Simulation summary

r²SCAN predicts that Cu₃Au₈In₂ (#65) has an abs. cross section per particle volume (small sphere in water, 400–700 nm) of 22 μm²/μm³ and an abs. cross section per particle volume (small sphere in water, 700–1350 nm) of 2.1 μm²/μm³.